DFT results

formula, symmetry, system, experiment, method, result
Al1 Ca2 Ge3 Pt4, No. 115, -, -, r2SCAN, magnitude of CQ(Al) 5.06 MHz; frequency of the uppermost Al NQR line 1.52 MHz
Cu1 Ta1 W2, No. 225, -, -, PBEsol, DOS within ~0.2 eV of EF 0.876 states/eV per atom
Mg1 N2 Ti1, No. 62, -, -, r2SCAN, Vzz at the Mg nucleus -0.96 ×10²¹ V/m²; ηQ(Mg) 0.06; magnitude of CQ(Mg) 4.63 MHz; frequency of the uppermost Mg NQR line 1.39 MHz; Vzz at the Ti nucleus 1.88 ×10²¹ V/m²; ηQ(Ti) 0.58
LaPtNiAl, R3m, -, -, PBEsol, DOS within ~0.4 eV of EF 0.571 states/eV per atom
Pb1 S4 Sn2 Zn1, No. 8, -, -, r2SCAN-L, direction-averaged hole mass mh (harmonic mean) 0.613 m_e
O5 Sr2 Zn3, No. 71, electrons in the conduction band, -, HSE06+SOC, peak thermoelectric power factor per relaxation time at 900 K for a thermopower magnitude of 100 μV/K or more 12 ×10¹⁰ W/(m K² s)
tetragonal SrTiO3, No. 140, "(101) slab, terminated by half a plane of SrO3 over Ti, SrO3 and Ti, from the bulk band edges", SrTiO3 (Pm-3m): surface electron affinity = 3.9 eV, HSE06, conduction band minimum below the vacuum level 3.5 eV
Ba2 Ca3 N6 Si2, No. 15, (11-1) slab, -, r2SCAN, surface energy 0.9 J m⁻²
Ag2MgSiTe4, I-42m, -, -, HSE06+SOC, relaxation-time-normalized electrical conductivity of the undoped crystal parallel to the a axis at 600 K 1.8e-05 ×10¹⁸ per Ω m s; relaxation-time-normalized electrical conductivity of the undoped crystal parallel to the a axis at 900 K 0.0022 ×10¹⁸ per Ω m s; intrinsic electrical conductivity in the c direction divided by the relaxation time at 600 K 1.5e-05 ×10¹⁸ per Ω m s; intrinsic electrical conductivity in the c direction divided by the relaxation time at 900 K 0.0015 ×10¹⁸ per Ω m s
Mg2MnCu3Sb2As, Imm2, -, -, r2SCAN, atomic volume 19 Å3/atom
Cl8 H2 Rb1 Sb1, No. 2, -, -, r2SCAN+rVV10 shifted to the HSE06 gap, long-wavelength index of refraction 1.71; ion-clamped dielectric constant 2.91; refractive index at a wavelength of 589 nm 1.74; long-wavelength Δn 0.050; Δn(589 nm) 0.051; Abbe value 25
Al2 Pd8 Pt1, No. 12, -, -, r2SCAN, enthalpy of formation -0.5 eV atom⁻¹
N1 Se2 Ti6, No. 12, -, -, r2SCAN, B0 153 GPa
zinc-blende ZnSe, F-43m, started as R3m, formation enthalpy = -163.18 kJ/mol, PET-MAD-S 1.6 (machine-learned potential), enthalpy of formation -0.9 eV atom⁻¹
Br8 Ge2 In1 Tl1, No. 2, -, -, r2SCAN+rVV10, energy above hull (E_hull) 55 meV atom⁻¹; cohesive energy per atom 2.82 eV atom⁻¹; density 4.83 g cm⁻³; heat of formation with spin-orbit effects included -0.717 eV atom⁻¹
V3SnO8, Immm, -, -, PBEsol, atomic volume 10 Å3/atom
LaOH, R-3m, "(11-20) surface, 8.0 Å film", -, r2SCAN, valence band maximum below the vacuum level 4.3 eV
BaRu2O6, Pbam, -, -, HSE06, ion-clamped dielectric constant 9.88; refractive index (RI) 3.14; n_max − n_min 0.828; sub-bandgap reflectance 0.267; αe 20.7 Å³ per formula unit
Mg5ZnO6, C2/m, holes, -, HSE06+SOC, absolute Seebeck coefficient S(T = 300 K) at doping level N = 1e+18 cm⁻³ 574 μV/K; absolute Seebeck coefficient S(T = 300 K) at doping level N = 1e+19 cm⁻³ 377 μV/K; absolute Seebeck coefficient S(T = 300 K) at doping level N = 1e+20 cm⁻³ 190 μV/K; absolute Seebeck coefficient S(T = 300 K) at doping level N = 1e+21 cm⁻³ 76 μV/K
Nd2ZnMnO6, C2/m, -, -, r2SCAN+U, average electron effective mass 1.20 m_e
Ba5 O6 Sr1, No. 12, -, -, r2SCAN, elastic modulus c46 3.5 GPa
Al12 Cr1 Mg16, No. 160, -, -, r2SCAN, calculated energy band gap 0.0 eV
Bi2 Cs1 F8 Rb1, No. 5, -, -, SevenNet-l3i5+D3(BJ) (machine-learned potential), lowest zone-center optical phonon frequency (negative if imaginary) 34.08 1/cm
B1 Be1 Co2, No. 187, "double counting: fixed, bands: pbesol, kelvin: 600", -, "PBEsol+DMFT at 600 K with a fixed double counting, paramagnetic", DMFT-calculated electronic gap of the paramagnet 0.0 eV; m*/m_DFT from DMFT 1.50; γ_DMFT per f.u. 10.2 mJ/(mol K²); long-lived local magnetic moment (DMFT) 0.20 Bohr magnetons; maximum DMFT instantaneous local moment √⟨m_z²⟩ 1.39 Bohr magnetons